NaCaLaBr6 (#143) was studied in mBEEF, where its unit cell volume equals 260.0 Å³ and its number of formula units Z equals 1.